{"compound": "Al3V2", "space_group": "P4/m", "method": "PET-MAD-S 1.6 (machine-learned potential)", "volume of the conventional unit cell [Å³]": 142.9, "number of atoms in the cell": 10}
{"compound": "HgLaO6I", "space_group": "P312", "method": "MS1", "conventional cell volume (9 atoms) [Å³]": 136.4, "volume per atom [Å³]": 15.16}
{"compound": "WVN2", "space_group": "Pmm2", "method": "PET-OMAD-S (machine-learned potential)", "cell volume [Å³]": 37.11, "number of formula units Z": 1, "volume per atom [Å³]": 9.278}
{"compound": "InNaO2", "space_group": "R-3m", "method": "revPBE+D3", "volume of the unit cell (hexagonal axes, Z = 3) [Å³]": 156.8}
{"compound": "Rh3Ti", "space_group": "P6_3/mmc", "method": "SevenNet-0 (machine-learned potential)", "unit-cell volume [Å³]": 115.5, "number of atoms in the cell": 8}
{"compound": "Hg2GeF6", "space_group": "P-1", "method": "DFT (r2SCAN)", "unit cell volume (9 atoms) [Å³]": 150.2}
{"compound": "GaIn2PAs2", "space_group": "Cm", "method": "SevenNet-l3i5+D3(BJ) (machine-learned potential)", "unit cell volume [Å³]": 308.0, "number of atoms in the cell": 12}
{"compound": "CsAgBr2", "space_group": "P4/nmm", "method": "PBEsol+D3(BJ)", "unit cell volume [Å³]": 256.6, "number of formula units Z": 2, "volume per atom [Å³]": 32.08}
{"compound": "ZrHgAg2S2TeSe", "space_group": "P1", "method": "MACE-MPA-0 (machine-learned potential)", "volume of the conventional unit cell (Z = 1) [Å³]": 229.9}
{"compound": "TiZr3Si4", "space_group": "Pm", "method": "r2SCAN+SOC", "unit cell volume [Å³]": 135.9, "number of formula units Z": 1}
{"compound": "Y2O2S", "space_group": "I4/mmm", "method": "DFT (r2SCAN)", "cell volume V [Å³]": 168.4, "number of formula units Z": 2, "volume per atom [Å³]": 16.84}
{"compound": "ZnAu5Ba", "space_group": "I-4m2", "method": "BLYP", "conventional cell volume [Å³]": 324.4, "number of atoms in the cell": 14}
{"compound": "AgPt", "space_group": "Pmmn", "method": "PET-OMat-S (machine-learned potential)", "conventional cell volume [Å³]": 66.16, "number of atoms in the cell": 4}
{"compound": "Li2SrSe2", "space_group": "P-3m1", "method": "hybrid DFT (HSE06)", "cell volume (Z = 1) [Å³]": 115.4}
{"compound": "Zn3CdMgTe5", "space_group": "Cm", "method": "hybrid DFT (HSE06)", "unit cell volume (20 atoms) [Å³]": 622.6, "volume per atom [Å³]": 31.13}
{"compound": "Ge2Sb2S5", "space_group": "Cm", "method": "DFT (r2SCAN)", "unit cell volume (Z = 2) [Å³]": 448.2}
{"compound": "B1 MgO", "method": "rigid-ion Morse (force field)", "unit cell volume [Å³]": 76.24, "number of formula units Z": 4, "volume per atom [Å³]": 9.530}
{"compound": "ZrAl2SrO6", "space_group": "P4/mmm", "method": "rigid-ion Morse (force field)", "volume of the conventional unit cell (Z = 1) [Å³]": 101.7}
{"compound": "Be4HgTe5", "space_group": "I-4m2", "method": "r2SCAN+rVV10", "volume of the unit cell [Å³]": 494.8, "number of formula units Z": 2, "volume per atom [Å³]": 24.74}
{"compound": "Ti2GeSi3", "space_group": "Aem2", "method": "DFT (r2SCAN)", "volume of the unit cell (24 atoms) [Å³]": 350.5}
{"compound": "ZnHgSe2", "space_group": "P6_3mc", "method": "SevenNet-l3i5+D3(BJ) (machine-learned potential)", "volume of the unit cell (8 atoms) [Å³]": 208.2}
{"compound": "Ta3MoCo2", "space_group": "Fmm2", "method": "EAM (force field)", "volume of the unit cell (24 atoms) [Å³]": 365.5}
{"compound": "AuGe4P3", "space_group": "P-43m", "method": "r2SCAN+rVV10", "cell volume [Å³]": 177.9, "number of formula units Z": 1, "volume per atom [Å³]": 22.24}
{"compound": "ZnAu2CdBa", "space_group": "F222", "method": "SevenNet-l3i5 (machine-learned potential)", "unit cell volume [Å³]": 508.4, "number of formula units Z": 4, "volume per atom [Å³]": 25.42}
{"compound": "Nb2LiO5", "space_group": "Cmcm", "method": "DFT (r2SCAN)", "cell volume (Z = 4) [Å³]": 400.6, "volume per atom [Å³]": 12.52}
{"compound": "CsHS2O7", "space_group": "P-1", "method": "DFT (PBEsol)", "unit cell volume (22 atoms) [Å³]": 359.9}
{"compound": "beta-NaFeO2-type ZnGeN2", "method": "r2SCAN+rVV10", "unit cell volume [Å³]": 180.3, "number of atoms in the cell": 16, "volume per atom [Å³]": 11.27}
{"compound": "Mg2Li2GeTe", "space_group": "R-3m", "method": "r2SCAN+rVV10", "conventional cell volume (hexagonal axes, Z = 3) [Å³]": 396.0}
{"compound": "SnBeGe2P4", "space_group": "I-4", "method": "HISS", "cell volume [Å³]": 322.6, "number of formula units Z": 2}
{"compound": "Ra6S5", "space_group": "C2/m", "method": "r2SCAN+rVV10", "conventional cell volume [Å³]": 862.4, "number of formula units Z": 2}
{"compound": "PdHf", "space_group": "Pm-3m", "method": "PET-OMat-S (machine-learned potential)", "cell volume V [Å³]": 36.69, "number of atoms in the cell": 2}
{"compound": "rock-salt CaS", "space_group": "Fm-3m", "method": "DFT (PBEsol)", "volume of the conventional unit cell (8 atoms) [Å³]": 179.6}